Computed values

crystal  space group  case  theory  result
orthorhombic F₄MoO₂Rb₂  Ama2  fluorine self-interstitial  r²SCAN with HSE06 band edges  zero-phonon line for hole capture in charge state -1 2.78 eV; lattice relaxation energy for hole capture by the -1 charge state 1.72 eV; mean phonon energy ħω for hole capture at q = -1 32 meV; Huang–Rhys factor (lower bound) for hole capture in the -1 charge state 53.7; classical nonradiative hole-trapping barrier (defect charge -1 before capture) 0.16 eV; emission peak energy for radiative hole capture in charge state -1 1.06 eV
β-calcium tetraborate  -  vacant oxygen site, at (0, 0.78, 0.6), Wyckoff 2a  r²SCAN with HSE06 band edges  zero-phonon line for hole capture in charge state +1 4.34 eV; lattice relaxation energy for hole capture by the +1 charge state 2.41 eV; mean phonon energy ħω for hole capture at q = +1 101 meV; Huang–Rhys factor (lower bound) for hole capture in the +1 charge state 23.8; classical nonradiative hole-trapping barrier (defect charge +1 before capture) 0.39 eV; emission peak energy for radiative hole capture in charge state +1 1.93 eV
Ba6SnNb4O18  R-3m  Sn on Nb's site, site 6c at 0 0 0.28  r²SCAN with HSE06 band edges  zero-phonon line for electron capture in charge state 0 3.97 eV; reorganization energy for electron capture by the q = 0 defect 1.20 eV; average phonon energy ⟨ħω⟩ for electron trapping at a defect of charge 0 50 meV; lower bound on the HR factor for electron capture at charge 0 23.8; classical barrier for nonradiative electron capture in the 0 charge state 1.59 eV; E_em (radiative e⁻ capture, initial charge 0) 2.77 eV
sulvanite copper niobium sulfide  P-43m  interstitial hydrogen atom  r²SCAN with HSE06 band edges  zero-phonon line for hole capture in charge state 0 1.55 eV; lattice relaxation energy for hole capture by the 0 charge state 0.90 eV; emission peak energy for radiative hole capture in charge state 0 0.66 eV; FWHM at 300 K of the luminescence from hole capture by a centre of charge 0 0.53 eV